Nb6InAs (F4132) by r2SCAN+rVV10 → conventional cell volume 1132 Å³, number of formula units Z 8
Sc6Co4NiPd (I4/mmm) by PET-OMat-S (machine-learned potential) → cell volume 381.0 Å³, number of atoms in the cell 24
Ir2CoNi (I-4m2) by DFT (PBEsol) → unit-cell volume (8 atoms) 97.24 Å³
LuNbO4 (P21) by PW91 → volume of the unit cell (Z = 2) 143.4 Å³, volume per atom 11.95 Å³